First-principles data

formula & space group & functional & result \\
\hline
Ga$_2$In$_4$Ca & Cmmm, no. 65 & r²SCAN & energy above hull 99 meV/atom; cohesive energy 2.66 eV/atom; states at Fermi level 0.44 per eV per atom; unenhanced Sommerfeld coefficient 7.21 mJ/(mol K²); density 6.14 g/cm³ \\
Cu$_3$La$_3$Si & C2/m, no. 12 & r²SCAN & energy above hull 55 meV/atom; cohesive energy 4.36 eV/atom; states at Fermi level 0.66 per eV per atom; unenhanced Sommerfeld coefficient 10.85 mJ/(mol K²); density 6.33 g/cm³ \\
Ca2Ru3Ir2B4 & Fmmm & r²SCAN & energy above hull 66 meV/atom; cohesive energy 6.12 eV/atom; states at Fermi level 0.55 per eV per atom; unenhanced Sommerfeld coefficient 14.4 mJ/(mol K²); density 8.87 g/cm³; formation energy with spin-orbit coupling -0.475 eV/atom \\
Al$_2$InPd$_8$ & C2/m, no. 12 & r²SCAN & energy above hull 29 meV/atom; cohesive energy 4.47 eV/atom; states at Fermi level 0.35 per eV per atom; unenhanced Sommerfeld coefficient 9.1 mJ/(mol K²); density 10.21 g/cm³ \\
GaMn$_6$ScGe$_5$ & P$\bar{6}$m2, no. 187 & r²SCAN & energy above hull 19 meV/atom; cohesive energy 3.79 eV/atom; states at Fermi level 0.38 per eV per atom; unenhanced Sommerfeld coefficient 11.6 mJ/(mol K²); density 7.21 g/cm³ \\
Pt6AgB3 & Cm & r²SCAN & energy above hull 56 meV/atom; cohesive energy 5.75 eV/atom; states at Fermi level 0.32 per eV per atom; unenhanced Sommerfeld coefficient 7.5 mJ/(mol K²); density 15.7 g/cm³; formation energy with spin-orbit coupling -0.166 eV/atom \\
Y2Rh5InAl2 & P4/mbm & r²SCAN & energy above hull 75 meV/atom; cohesive energy 5.39 eV/atom; states at Fermi level 0.42 per eV per atom; unenhanced Sommerfeld coefficient 9.8 mJ/(mol K²); density 8.40 g/cm³ \\
Ag4Al5 & P-1 & r²SCAN & energy above hull 38 meV/atom; cohesive energy 3.27 eV/atom; states at Fermi level 0.30 per eV per atom; unenhanced Sommerfeld coefficient 6.30 mJ/(mol K²); density 6.38 g/cm³ \\